First-principles data

1. α-ZnC$_2$O$_4$·2H$_2$O: r²SCAN+rVV10 vibrational free energy at 50 K 169 meV per atom, vibrational free energy at 100 K 168 meV per atom, vibrational free energy at 200 K 161 meV per atom, vibrational free energy at 298 K 149 meV per atom, vibrational free energy at 600 K 88 meV per atom, vibrational free energy at 1000 K -36 meV per atom
2. samsonite (Ag$_4$MnSb$_2$S$_6$): r²SCAN vibrational free energy at 50 K 27 meV per atom, vibrational free energy at 100 K 21 meV per atom, vibrational free energy at 200 K -4 meV per atom, vibrational free energy at 298 K -40 meV per atom, vibrational free energy at 600 K -193 meV per atom, vibrational free energy at 1000 K -456 meV per atom
3. Sc$_2$P$_3$N$_7$ (No. 113): r²SCAN vibrational free energy at 50 K 104 meV per atom, vibrational free energy at 100 K 103 meV per atom, vibrational free energy at 200 K 99 meV per atom, vibrational free energy at 298 K 89 meV per atom, vibrational free energy at 600 K 31 meV per atom, vibrational free energy at 1000 K -95 meV per atom
4. FeOF$_3$ (No. 2): r²SCAN+U+rVV10 vibrational free energy at 50 K 56 meV per atom, vibrational free energy at 100 K 53 meV per atom, vibrational free energy at 200 K 38 meV per atom, vibrational free energy at 298 K 15 meV per atom, vibrational free energy at 600 K -96 meV per atom, vibrational free energy at 1000 K -298 meV per atom
5. Ca$_3$PtO$_6$ (No. 148): r²SCAN vibrational free energy at 50 K 60 meV per atom, vibrational free energy at 100 K 59 meV per atom, vibrational free energy at 200 K 50 meV per atom, vibrational free energy at 298 K 33 meV per atom, vibrational free energy at 600 K -56 meV per atom, vibrational free energy at 1000 K -230 meV per atom
6. SmF$_3$ (No. 62): r²SCAN vibrational free energy at 50 K 48 meV per atom, vibrational free energy at 100 K 46 meV per atom, vibrational free energy at 200 K 34 meV per atom, vibrational free energy at 298 K 14 meV per atom, vibrational free energy at 600 K -90 meV per atom, vibrational free energy at 1000 K -284 meV per atom
7. FeAs$_3$O$_9$ (No. 9): r²SCAN+U vibrational free energy at 50 K 77 meV per atom, vibrational free energy at 100 K 75 meV per atom, vibrational free energy at 200 K 66 meV per atom, vibrational free energy at 298 K 49 meV per atom, vibrational free energy at 600 K -35 meV per atom, vibrational free energy at 1000 K -200 meV per atom
8. NiPt$_2$Se$_6$ (No. 12): r²SCAN+rVV10 vibrational free energy at 50 K 31 meV per atom, vibrational free energy at 100 K 28 meV per atom, vibrational free energy at 200 K 9 meV per atom, vibrational free energy at 298 K -20 meV per atom, vibrational free energy at 600 K -153 meV per atom, vibrational free energy at 1000 K -389 meV per atom
9. CaO$_2$ (No. 71): r²SCAN vibrational free energy at 50 K 61 meV per atom, vibrational free energy at 100 K 60 meV per atom, vibrational free energy at 200 K 51 meV per atom, vibrational free energy at 298 K 34 meV per atom, vibrational free energy at 600 K -56 meV per atom, vibrational free energy at 1000 K -232 meV per atom
10. NdAuGe (No. 186): r²SCAN vibrational free energy at 50 K 19 meV per atom, vibrational free energy at 100 K 12 meV per atom, vibrational free energy at 200 K -16 meV per atom, vibrational free energy at 298 K -56 meV per atom, vibrational free energy at 600 K -223 meV per atom, vibrational free energy at 1000 K -504 meV per atom
11. monoclinic GeLi₂S₄Zn (No. 7): r²SCAN vibrational free energy at 50 K 47 meV per atom, vibrational free energy at 100 K 44 meV per atom, vibrational free energy at 200 K 31 meV per atom, vibrational free energy at 600 K -100 meV per atom, vibrational free energy at 1000 K -302 meV per atom
12. Ba$_2$Ag$_2$HfSe$_5$ (No. 12): r²SCAN+rVV10 vibrational free energy at 50 K 19 meV per atom, vibrational free energy at 100 K 11 meV per atom, vibrational free energy at 200 K -17 meV per atom, vibrational free energy at 298 K -58 meV per atom, vibrational free energy at 600 K -227 meV per atom, vibrational free energy at 1000 K -511 meV per atom